- RuRhZnSn (space group F-43m), (100) surface, ending in half a plane of RuRh over ZnSn: r²SCAN work function 4.01 eV
- Cu2CdSnSe2S2 (100) surface (space group Fmm2), CdSnS2 termination above Cu2Se2: r²SCAN work function 5.13 eV
- Sc7Ti2TaN10 (scandium titanium tantalum nitride) (space group C2/m), (102) surface: r²SCAN work function 2.24 eV
- CaLaPd4Ga2 (space group P-6m2), (11-20) surface, 4.4 Å film: WC work function 3.08 eV
- YIrIn5 intermetallic (space group P4/mmm), (001) surface, half a layer of Ir termination above 2 In: r²SCAN work function 4.33 eV
- Co3TiO8 (cobalt titanium oxide) (space group P21/c), (101) surface: r²SCAN work function 7.24 eV
- Sr2Pd2Bi3, (100) film, about 11 Å thick (on the ordered crystal's own axes), with As for the outermost Bi: HSE06 work function 2.99 eV
- ScPt2In intermetallic (space group Fm-3m), (100) surface, ScIn termination above 2 Pt: r²SCAN work function 3.68 eV
- Cr5B3 (space group I4/mcm), (110) surface, ending in 2 Cr over Cr2B2: r²SCAN work function 4.48 eV [experimental value: Cr5B3 (I4/mcm): work function 2.72 eV (extrapolated to 0 K from linear high-temperature dependence)]
- Zr4BN2 (space group Cmcm), (023) surface: r²SCAN work function 3.65 eV
- BaMg2PtAg intermetallic (space group I4mm), (001) surface, half a layer of Ag termination above 2 Mg: r²SCAN work function 3.59 eV
- ScNiCu intermetallic (space group Cmcm), (100) surface, 5.9-Å-thick slab: HSEsol work function 3.99 eV
- AgCu7 intermetallic (space group P4/mmm), (110) surface, 7.4-Å-thick slab: HSE06 (remark: doubtful) work function 4.20 eV
- Y4Ga2O (yttrium gallium oxide) (space group I4/mmm), (001) surface: r²SCAN work function 2.95 eV
- Lu3SnC (lutetium tin carbide) (space group Pm-3m), (111) surface, Lu3Sn termination above C: r²SCAN work function 3.78 eV
- V3Cr2Ga intermetallic (space group P4/mmm), (101) surface, 0.5 Cr (out of VCr) termination above VCr0.5 (out of VCr) and VGa: r²SCAN work function 3.76 eV
- Hf5Sn3 intermetallic (space group P63/mcm), (10-12) surface: r2SCAN+rVV10 work function 4.20 eV
- Sc4O (space group Cmce), (001) surface, ending in O over Sc: r²SCAN work function 3.79 eV
- LaCr4Al8 (space group I4/mmm), (110) surface, ending in LaCr2 over 2 Al: r²SCAN work function 3.43 eV
- ScMgAu2Zn2 (space group P-3m1), (10-11) surface, ending in half a plane of Sc over Zn: r²SCAN work function 3.65 eV
- Hf3RhCo2 (space group Cmmm), (100) surface, 4.5 Å film: optPBE-vdW work function 3.93 eV
- Na5Ag2Tl5 (space group R-3m), (11-26) surface: r²SCAN work function 3.03 eV
- Sc3Bi2Te (scandium bismuth telluride) (space group C2/m), (131) surface, Sc3Bi2Te termination above Sc3Bi2Te: r2SCAN+rVV10 work function 3.71 eV
- Ti2BP (10-10) surface (space group P63/mmc): r²SCAN work function 4.88 eV
- Pr2AlGe6 (space group C2/m), (110) surface, ending in 2 Ge over Ge: r²SCAN work function 4.07 eV
- VMo2N5 (vanadium molybdenum nitride) (space group Cmcm), (011) surface: r2SCAN+rVV10 work function 5.21 eV
- CaRhPtGa2 intermetallic (space group P4/nmm), (100) surface, 8.5-Å-thick slab: r2SCAN+rVV10 work function 4.15 eV
- LiDy2Rh intermetallic (space group Fm-3m), (310) surface: GGA-PBEsol work function 3.08 eV
- KZr4AlC2O2 (0001) surface (space group P63/mmc): r²SCAN work function 2.46 eV
- ScZrTiAl intermetallic (space group P4/nmm), (100) surface, 8.3-Å-thick slab: r²SCAN work function 3.52 eV
- Hf2IrAl3 intermetallic (space group P21/m), (001) surface: r²SCAN work function 4.58 eV
- Mg2AuSn intermetallic (space group P4/mmm), (110) surface, 9.2-Å-thick slab: r2SCAN+rVV10 work function 3.80 eV